Ag2Co2In(PO4)3 [C2/c, No. 15] by r2SCAN+U → volume 11.4 Å³/atom
ScPdPtAu [I-4m2, No. 119] by r2SCAN meta-GGA → unscreened plasma energy of free electrons 4.67 eV, least unscreened plasma energy over polarisations 3.96 eV, lowest plasmon 10.86 eV, sunlight absorbed by an opaque piece 46 %, daylight through a 10 nm film 20 %, width of hyperbolic range 0.00 eV
MgCu2O3 [Pmmn, No. 59] by GGA-PBEsol → density of states within about 0.4 eV of the Fermi level 0.357 states/eV per atom
spinel ZnGa2O4, [110] axis strained uniaxially by -1.5% by SevenNet-0+D3(BJ) (machine-learned potential) → lowest optical phonon at the zone centre (negative if imaginary) 111.1 cm⁻¹
AgInS2 [P63mc, No. 186] by HSE06 hybrid DFT → calculated band gap 1.70 eV; vs measured: AgInS2 (phase not stated): band gap 1.95 eV
HgIn4As4Se [R3m, No. 160], fixed HgIn4As4S cell by r2SCAN meta-GGA (remark: doubtful: the gap is so narrow that the bands may be crossed or inverted) → calculated smallest direct gap 0.103 eV
MoPt2 [I4/mmm], on the lattice of TaPt2 by DFT-LDA (remark: doubtful: the average over energy may be far from the value at the Fermi level itself, and can even change the other way) → density of states within about 0.2 eV of the Fermi level 0.848 states/eV per atom
β-BeO, ε_biax = -1% in the (110) plane by r2SCAN meta-GGA → strain normal to the (110) plane 0.522 %
Rb2Li2SiO4 [P-1], at 300 K by r2SCAN meta-GGA → lattice thermal conductivity within one 100 nm grain (a) 1.3 W/(m K), lattice thermal conductivity within one 100 nm grain (b) 1.2 W/(m K), lattice thermal conductivity within one 100 nm grain (c) 0.94 W/(m K)
Ti5VGa3 [P63/mcm, No. 193] by r2SCAN meta-GGA → field gradient Vzz (V) -5.09 ×10²¹ V/m², field gradient's asymmetry (V) 0.00, quadrupole coupling size (V) 6.40 MHz, highest NQR line (V) 1.37 MHz, field gradient Vzz (Ga) -1.88 ×10²¹ V/m², field gradient's asymmetry (Ga) 0.62
YZnGa3 [C2] by r2SCAN meta-GGA (remark: elastically unstable) → elastic constant (C46) -31.9 GPa
LaGa6Al [P4/mmm], +3% uniaxial strain along [110] by PET-OMat-S (machine-learned potential) → volume 20.7 Å³/atom
CaRhF6 [R-3, No. 148] by DFT-LDA → net moment 0.12 μB/atom
NaBaMgGaSe4 [I-4, No. 82] by r2SCAN meta-GGA → calculated band gap 2.80 eV
MgCd2Se3 [Cmc21, No. 36] by r2SCAN+rVV10 → volume 27.6 Å³/atom
BiInF6 [P-3, No. 147] by r2SCAN meta-GGA → energy of formation -2.66 eV/atom
NiSi on 4H-SiC(0001) by r2SCAN with HSE06 band edges (remark: this method failed its lab check) → electron barrier 1.35 eV, hole barrier 1.79 eV
LiEuNiF6 [P-31c, No. 163] by HSE06 hybrid DFT → sizes of the largest moments within atomic spheres (Eu) 5.87 μB, sizes of the largest moments within atomic spheres (Ni) 1.76 μB
CoRuRh2Ir4 [P2/m] by r2SCAN meta-GGA → sizes of spin moments (with spin-orbit coupling, Co) 1.90 μB
CaAgCrCl6 [P-31c, No. 163] by r2SCAN+U → hole mass (in the ab plane) 3.0 m_e, hole mass (along c) 1.6 m_e
germanium-arsenic-selenium glass (45 at.% Ge, 17 at.% As and 38 at.% Se) by r2SCAN+rVV10 (remark: a learned potential made the glass; this method failed its lab check; its conductivities tend to be low) → Allen-Feldman thermal conductivity at 300 K 0.208 W/(m K), thermal diffusivity at 300 K 0.138 mm²/s
SrCuScTe2S [Cmcm] by r2SCAN meta-GGA → distance to the next valence band 0.10 eV
CaLa2FeO6 [C2/m, No. 12] by r2SCAN+U → mean Bader basin volume (Ca) 10.6 Å³, mean Bader basin volume (La) 18.7 Å³, mean Bader basin volume (Fe) 6.9 Å³, mean Bader basin volume (O) 13.2 Å³
Al(100) [Fm-3m]/MgSiAs2(110) [I-42d] junction, coincidence cell 3 by r2SCAN+rVV10 → shortest distance across 2.48 Å, interface dipole 0.204 eV
Cd3ZnSe4 [R3m], at 1 GPa by r2SCAN meta-GGA → lowest optical phonon at the zone centre (negative if imaginary) 26.66 cm⁻¹
Co2Ni3Rh2 [C2/m] by r2SCAN meta-GGA → energy of formation 0.03 eV/atom
SrNi4SbAs2 [P4/mmm, No. 123], neutral As on the Ni site, 32-atom cell, μi = μi(pure element) by MACE-MPA-0 (machine-learned potential) → defect formation energy 1.12 eV
Sc2Co2AgZn5 [P4/mbm] by r2SCAN meta-GGA → net moment 0.00 μB/atom
α-AlF3 by mBJ → mean electron mass 0.63 m_e
La2Zr2O7 pyrochlore, substitutional Ti impurity at the La site, substituted fraction x = 1/8 by DD-r2SCANH → calculated widest gap near the Fermi level 3.626 eV, calculated gap between filled and empty levels 3.626 eV, net spin moment of the cell 1 μB, largest spin moment on one atom 0.848 μB
LaMgIrZn2 [Imm2, No. 44] by r2SCAN meta-GGA → field gradient Vzz (La) 8.94 ×10²¹ V/m², field gradient's asymmetry (La) 0.22, quadrupole coupling size (La) 44.5 MHz, highest NQR line (La) 9.50 MHz, field gradient Vzz (Mg) 0.78 ×10²¹ V/m², field gradient's asymmetry (Mg) 0.55
Cu2CoO3 [Pmmn], at 600 K by r2SCAN+U → median speed (heat carriers along the worst direction) 1.8 km/s, median lifetime (heat carriers along the worst direction) 14 ps